DFT results

formula; symmetry; case; method; remark; result
ZrP2O6F2; P-3m1; electrons; HSE06+SOC; -; "Seebeck coefficient (1e+18 cm⁻³ doping, 900 K) -701 uV/K; Seebeck coefficient (1e+19 cm⁻³ doping, 900 K) -503 uV/K; Seebeck coefficient (1e+20 cm⁻³ doping, 900 K) -306 uV/K; Seebeck coefficient (1e+21 cm⁻³ doping, 900 K) -131 uV/K"
Ba3Bi2MgO9; P-3m1; holes; r2SCAN+SOC; The undoped crystal's own electrons and holes change the coefficient by 10 μV/K or more up to 10²¹ per cm³ at 300 K, up to 10²¹ at 600 K and up to 10²¹ at 900 K, and the second set's often at heavier doping and lower temperature too. Those values, of which some even have their sign reversed, hang on the overlap, and on giving electrons and holes the same relaxation time. r2SCAN can close a real gap. HSE06 gives these bands a gap of 0.74 eV; "Seebeck coefficient (1e+18 cm⁻³ doping, 900 K) -49 uV/K; Seebeck coefficient (1e+19 cm⁻³ doping, 900 K) -47 uV/K; Seebeck coefficient (1e+20 cm⁻³ doping, 900 K) -18 uV/K; Seebeck coefficient (1e+21 cm⁻³ doping, 900 K) 151 uV/K"
ScF3; P6/mmm; holes; r2SCAN+SOC; -; "Seebeck coefficient (1e+18 cm⁻³ doping, 900 K) 870 uV/K; Seebeck coefficient (1e+19 cm⁻³ doping, 900 K) 672 uV/K; Seebeck coefficient (1e+20 cm⁻³ doping, 900 K) 474 uV/K; Seebeck coefficient (1e+21 cm⁻³ doping, 900 K) 276 uV/K"
Ta2O5; Pbam; holes; HSE06+SOC; The holes are so heavy that they may hop rather than move in bands, which the calculation assumes; "Seebeck coefficient (1e+18 cm⁻³ doping, 900 K) 827 uV/K; Seebeck coefficient (1e+19 cm⁻³ doping, 900 K) 628 uV/K; Seebeck coefficient (1e+20 cm⁻³ doping, 900 K) 430 uV/K; Seebeck coefficient (1e+21 cm⁻³ doping, 900 K) 232 uV/K"
Cu₂NaNbS₄; Ama2, No. 40; valence-band holes; r2SCAN+SOC; -; "Seebeck coefficient (1e+18 cm⁻³ doping, 900 K) 787 uV/K; Seebeck coefficient (1e+19 cm⁻³ doping, 900 K) 589 uV/K; Seebeck coefficient (1e+20 cm⁻³ doping, 900 K) 391 uV/K; Seebeck coefficient (1e+21 cm⁻³ doping, 900 K) 192 uV/K"
wolframite-type indium orthovanadate; -; conduction-band electrons; HSE06+SOC; -; "Seebeck coefficient (1e+18 cm⁻³ doping, 900 K) -778 uV/K; Seebeck coefficient (1e+19 cm⁻³ doping, 900 K) -580 uV/K; Seebeck coefficient (1e+20 cm⁻³ doping, 900 K) -382 uV/K; Seebeck coefficient (1e+21 cm⁻³ doping, 900 K) -189 uV/K"
InRh₂SbTa₂; I-42d, No. 122; conduction-band electrons; r2SCAN+SOC; The undoped crystal's own electrons and holes change the coefficient by 10 μV/K or more up to 10¹⁸ per cm³ at 900 K, and the second set's often at heavier doping and lower temperature too. Those values hang on the gap, and on giving electrons and holes the same relaxation time. HSE06 gives these bands a gap of 1.21 eV; "Seebeck coefficient (1e+18 cm⁻³ doping, 900 K) -432 uV/K; Seebeck coefficient (1e+19 cm⁻³ doping, 900 K) -435 uV/K; Seebeck coefficient (1e+20 cm⁻³ doping, 900 K) -249 uV/K; Seebeck coefficient (1e+21 cm⁻³ doping, 900 K) -101 uV/K"
CdSe₄Zn₃; P-4m2, No. 115; valence-band holes; r2SCAN+SOC; -; "Seebeck coefficient (1e+18 cm⁻³ doping, 900 K) 670 uV/K; Seebeck coefficient (1e+19 cm⁻³ doping, 900 K) 472 uV/K; Seebeck coefficient (1e+20 cm⁻³ doping, 900 K) 280 uV/K; Seebeck coefficient (1e+21 cm⁻³ doping, 900 K) 118 uV/K"
gallium monosulfide (GaS); R-3m, No. 166; valence-band holes; HSE06+SOC; -; "Seebeck coefficient (1e+18 cm⁻³ doping, 900 K) 624 uV/K; Seebeck coefficient (1e+19 cm⁻³ doping, 900 K) 426 uV/K; Seebeck coefficient (1e+20 cm⁻³ doping, 900 K) 233 uV/K; Seebeck coefficient (1e+21 cm⁻³ doping, 900 K) 75 uV/K"
barium gallate (BaGa₂O₄); Cc, No. 9; conduction-band electrons; HSE06+SOC; -; "Seebeck coefficient (1e+18 cm⁻³ doping, 900 K) -517 uV/K; Seebeck coefficient (1e+19 cm⁻³ doping, 900 K) -321 uV/K; Seebeck coefficient (1e+20 cm⁻³ doping, 900 K) -142 uV/K"
berlinite-type boron orthophosphate; -; valence-band holes; HSE06+SOC; -; "Seebeck coefficient (1e+18 cm⁻³ doping, 900 K) 872 uV/K; Seebeck coefficient (1e+19 cm⁻³ doping, 900 K) 674 uV/K; Seebeck coefficient (1e+20 cm⁻³ doping, 900 K) 476 uV/K; Seebeck coefficient (1e+21 cm⁻³ doping, 900 K) 278 uV/K"
CsCuO; Cmcm; holes; HSE06+SOC; -; "Seebeck coefficient (1e+18 cm⁻³ doping, 900 K) 731 uV/K; Seebeck coefficient (1e+19 cm⁻³ doping, 900 K) 533 uV/K; Seebeck coefficient (1e+20 cm⁻³ doping, 900 K) 336 uV/K; Seebeck coefficient (1e+21 cm⁻³ doping, 900 K) 145 uV/K"